Formula; Space group; Method; Result
VCrPt2; Cmmm, #65; r2SCAN; "energy above the convex hull 52 meV atom⁻¹; cohesion energy 5.41 eV per atom; DOS at E_F 0.89 per eV per atom; γ_band 8.36 mJ/(mol K²); crystal density 14.29 g/cc; formation energy E_f calculated with spin–orbit coupling (SOC) -0.518 eV per atom"
Y3Pt12Ga; P4/mmm, #123; r2SCAN; "energy above the convex hull 10 meV atom⁻¹; cohesion energy 6.11 eV per atom; DOS at E_F 0.67 per eV per atom; γ_band 25.4 mJ/(mol K²); crystal density 16.7 g/cc; formation energy E_f calculated with spin–orbit coupling (SOC) -0.859 eV per atom"
MoSi; Cmcm, #63; r2SCAN; "energy above the convex hull 100 meV atom⁻¹; cohesion energy 5.48 eV per atom; DOS at E_F 0.41 per eV per atom; γ_band 1.94 mJ/(mol K²); crystal density 7.34 g/cc"
V3Cr2Fe; P4/mmm, #123; r2SCAN; "energy above the convex hull 0.0 meV atom⁻¹; cohesion energy 4.33 eV per atom; DOS at E_F 0.45 per eV per atom; γ_band 6.30 mJ/(mol K²); crystal density 6.83 g/cc"
Y2NiIr; P21/m, #11; r2SCAN; "energy above the convex hull 6 meV atom⁻¹; cohesion energy 5.67 eV per atom; DOS at E_F 0.51 per eV per atom; γ_band 4.76 mJ/(mol K²); crystal density 8.54 g/cc; formation energy E_f calculated with spin–orbit coupling (SOC) -0.652 eV per atom"
Mo3FeRh6; P21/m, #11; r2SCAN; "energy above the convex hull 53 meV atom⁻¹; cohesion energy 5.61 eV per atom; DOS at E_F 0.77 per eV per atom; γ_band 18.1 mJ/(mol K²); crystal density 11.39 g/cc"
Co2Pt; C2/m; r2SCAN; "energy above the convex hull 40 meV atom⁻¹; cohesion energy 5.13 eV per atom; DOS at E_F 0.81 per eV per atom; γ_band 5.76 mJ/(mol K²); crystal density 13.87 g/cc; formation energy E_f calculated with spin–orbit coupling (SOC) -0.074 eV per atom"
YNiCu4; P-6m2, #187; r2SCAN; "energy above the convex hull 0.0 meV atom⁻¹; cohesion energy 4.28 eV per atom; DOS at E_F 0.53 per eV per atom; γ_band 7.50 mJ/(mol K²); crystal density 7.83 g/cc"
pentlandite-type Co8RhS8; -; r2SCAN; "energy above the convex hull 12 meV atom⁻¹; cohesion energy 4.41 eV per atom; DOS at E_F 0.27 per eV per atom; γ_band 10.9 mJ/(mol K²); crystal density 5.81 g/cc"
Ce3NS3; Pnma; r2SCAN; "energy above the convex hull 0.0 meV atom⁻¹; cohesion energy 5.93 eV per atom; DOS at E_F 0.34 per eV per atom; γ_band 5.60 mJ/(mol K²); crystal density 5.41 g/cc"
Sc2ZnGa3; Fmmm, #69; r2SCAN; "energy above the convex hull 10 meV atom⁻¹; cohesion energy 3.62 eV per atom; DOS at E_F 0.44 per eV per atom; γ_band 6.30 mJ/(mol K²); crystal density 5.81 g/cc"
CaHf2Rh3; P4/mmm, #123; r2SCAN; "energy above the convex hull 0.0 meV atom⁻¹; cohesion energy 6.03 eV per atom; DOS at E_F 0.51 per eV per atom; γ_band 7.20 mJ/(mol K²); crystal density 10.63 g/cc; formation energy E_f calculated with spin–orbit coupling (SOC) -0.846 eV per atom"